antiperovskite Ca3SnO, interstitial Sn (Sn_i), under the most favorable growth conditions for the defect by r²SCAN with HSE06 band edges (remark: further charges may be stable) → midgap formation energy 4.21 eV
ZrSi2/Cd2SeTe(110) stack by r2SCAN → interfacial energy σ 0.32 J/m²
Ba3Ta2S7 (Cmmm) by r²SCAN+rVV10 → V/N 24.0 Å3/atom
LaY5Se6 (C2/m) by r2SCAN → Im ε_inter at ħω = 0.5 eV 13, Im ε_inter at ħω = 0.75 eV 4.4, Im ε_inter at ħω = 1 eV 2.9, Im ε_inter at ħω = 1.25 eV 2.3, Im ε_inter at ħω = 1.5 eV 2.1, Im ε_inter at ħω = 2 eV 2.3